Computed values

Crystal	Symmetry	Case	Functional	Remark	Result
orthorhombic CsOH·2H₂O	Pca2₁, orthorhombic	Sr(Cs), Wyck. 4a, frac. coords. 0.15 0.4 0.39	r²SCAN with HSE06 band edges	-	E(+1/0) - E_VBM 5.92 eV; E_CBM - E(+1/0) 0.51 eV; E(0/-1) - E_VBM 6.14 eV; E_CBM - E(0/-1) 0.28 eV
AgZnInTe3	Cm	F on Te's site, site 2a at 0.49 0 0.25	HSE06	-	E(+1/-1) - E_VBM 0.72 eV; E_CBM - E(+1/-1) 0.30 eV
monoclinic K₂Ca₆Si₄O₁₅	P2/c, monoclinic	Hᵢ	HSE06	-	E(+1/-1) - E_VBM 4.36 eV; E_CBM - E(+1/-1) 2.29 eV
tetragonal strontium titanium oxide (SrTiO₃)	P4mm, tetragonal	Li(Sr)	r²SCAN with HSE06 band edges	By its imaginary polar vibration the perfect crystal would distort at 0 K, and these numbers are for the undistorted form	E(+1/-1) - E_VBM 0.41 eV; E_CBM - E(+1/-1) 2.95 eV